Computed values

TPSS gives fct FePt a net magnetic moment per f.u. of 0.00 μB.
r2SCAN meta-GGA gives MoTcGe2Si2 (space group P21/c) a total spin moment of 0.00 μB/formula unit.
r2SCAN+rVV10 predicts that BiNb2S4 (space group Imm2) has a total spin moment of 0.00 μB per formula unit.
r2SCAN+U gives Sr6YMnB6O18 (space group No. 2) a total magnetic moment per formula unit of 4.00 μB.
DFT (PBE) gives LaFe2Rh2 (space group I4/mmm) a total magnetic moment of 0.00 μB per formula unit.
rev-vdW-DF2 predicts that VTe3 (space group No. 11) (remark: other calculations of this phase find no net moment) has a magnetic moment of 0.52 μB per formula unit.
r2SCAN meta-GGA gives La5Pd2O12 (space group C2/m) a net magnetic moment per f.u. of 1.00 μB.
r2SCAN meta-GGA gives CoFe3Zr2 (space group No. 166) a net moment of 7.00 μB/formula unit.
r2SCAN+U gives Mn4NF5 (space group No. 65) a magnetic moment of 0.00 μB per formula unit.
DFT (PBE) predicts that HoB2 (space group No. 191) (remark: other calculations of this phase find no net moment) has a net magnetic moment of 3.77 μB/formula unit.
rev-vdW-DF2 predicts that Pt2Te3 (space group No. 164) has a total spin moment per formula unit of 0.00 μB.
DFT (PBE) predicts that MgCa3 (space group No. 221) has a magnetic moment of 0.00 μB per formula unit.
r2SCAN meta-GGA predicts that K3Pb5ThF17 (space group P1) has a magnetic moment per formula unit of 0.00 μB.
r2SCAN+rVV10 gives CuSi2N3 (space group No. 36) a total magnetic moment of 0.00 μB/formula unit.
r2SCAN meta-GGA gives ZrVZn (space group P-4m2) a total magnetic moment per formula unit of 0.00 μB.
r2SCAN+rVV10 gives BeMgSe2 (space group No. 122) a net magnetic moment of 0.00 μB per formula unit.
r2SCAN meta-GGA gives Ta2OsIr4Pd (space group P4/mmm) a total spin moment per formula unit of 0.00 μB.
DFT-LDA gives spinel Cr2ZnS4 (space group No. 227) a total spin moment of 5.93 μB/formula unit.
EV93 predicts that Co3Si (space group No. 139) (remark: another spin order may be lower) has a total spin moment of 2.96 μB per formula unit.
r2SCAN meta-GGA gives RbK2AlO3 (space group C2/m) a magnetic moment of 0.00 μB/formula unit.
PBE+U gives InV2SbO6 (space group No. 1) a magnetic moment of 0.00 μB/formula unit.
r2SCAN meta-GGA gives Ce2SrN3 (space group No. 194) a magnetic moment of 0.00 μB/formula unit.
r2SCAN meta-GGA gives Ag2S (space group No. 63) a net moment of 0.00 μB/formula unit.
r2SCAN meta-GGA predicts that OsCrLaKO6 (space group No. 216) has a net magnetic moment of 6.0 μB per formula unit.
r2SCAN meta-GGA gives AlFeMnTi (space group No. 216) (remark: doubtful) a magnetic moment of 4.14 μB per formula unit.
r2SCAN+rVV10 predicts that Ti4BaO9 (space group No. 59) has a total magnetic moment per formula unit of 0.00 μB.
r2SCAN meta-GGA predicts that Bi2Ga6Ir8Ba (space group No. 123) has a magnetic moment of 0.00 μB/formula unit.
SCAN predicts that VTiHf2O8 (space group No. 25) (remark: another spin order may be lower) has a net magnetic moment per f.u. of 1.00 μB.
r2SCAN+rVV10 predicts that AlGaMnTe4 (space group No. 31) has a net magnetic moment of 0.00 μB per formula unit.
HSE06 hybrid DFT predicts that Nb2ZrBa3O9 (space group No. 164) (remark: the magnetic order is undecided) has a magnetic moment of 0.00 μB per formula unit.
r2SCAN meta-GGA predicts that RhCrV4 (space group No. 131) has a total spin moment of 0.57 μB per formula unit.
r2SCAN+U predicts that NiIrO4 (space group Cmmm) has a magnetic moment of 0.00 μB per formula unit.